Calculated properties

TaGeAs (P4/nmm); PBEsol; density 10.95 g/cm³; energy above competing phases -1 meV/atom; states at Fermi level 0.28 per eV per atom